Within r2SCAN+U, lithium actinium tungsten oxide (LiAc2WO6) (P21/c, monoclinic) is found to have a heat of formation of -3.09 eV/atom.

lanthanum zinc silver germanide (La2ZnAgGe2) (P-6m2, hexagonal) was studied in MS-B86bl, where its mean density of states in a window of roughly ±0.2 eV centred on EF equals 0.827 states/eV per atom.

C14H18Cl2N2Pd (P-1, triclinic) was studied in r2SCAN+rVV10, where its heat of formation equals -0.15 eV/atom.

Within r2SCAN+rVV10 with HSE06 band edges, rhombohedral CdCl2(0001)/cubic Ge(111) is found to have a valence band step from Ge to CdCl2 of -4.00 eV and a conduction band step from Ge to CdCl2 of 0.190 eV.

sodium cobalt rhodium oxide (Na4CoRh3O8) (R-3m, rhombohedral) was studied in r2SCAN+U, where its mn* parallel to the (001) plane equals 1.9 mₑ and its electron effective mass along c equals 1.8 mₑ.

Within r²SCAN, the Hf-Ir-Au compound Hf2IrAu3 (P4mm, tetragonal) is found to have a bulk elastic modulus of 185 GPa.

Within r²SCAN, yttrium iron germanide (Y4FeGe8) (Pmm2, orthorhombic) is found to have an elastic stiffness constant C44 of 45.4 GPa, an elastic stiffness constant C55 of 61.0 GPa and an elastic stiffness constant C66 of 60.6 GPa.

Within r²SCAN, Mg5PdPt4 (P4/mmm) is found to have an unscreened Drude plasma energy of 7.01 eV, a smallest principal Drude plasma energy ħω_p of 6.58 eV, an energy of the lowest-lying plasmon of 15.68 eV, a Q_LSP (−ε′/ε″) at 633 nm of 0.70, a total solar absorptance of an opaque surface of 30 % and a luminous transmittance of a 10 nm thick film of 29 %.